First-principles data

| compound | space group | theory | intrinsic carrier concentration n_i at T = 600 K [cm⁻³] | intrinsic carrier concentration n_i at T = 900 K [cm⁻³] |
|---|---|---|---|---|
| CoAsS | No. 31 | HSE06 + SOC | 2.7e+16 | 7.8e+17 |